{"compound": "Cs4Au2PBi", "space_group": "Amm2", "method": "GGA-PBEsol", "computed E_gap [eV]": 0.93}
{"compound": "P4ON6", "space_group": "Pnnm", "method": "r²SCAN", "O-site Vzz [×10²¹ V/m²]": 16.1, "electric field gradient asymmetry η at the oxygen nucleus": 0.11, "O quadrupolar coupling constant CQ (absolute value) [MHz]": 9.97, "highest O NQR frequency [MHz]": 2.98}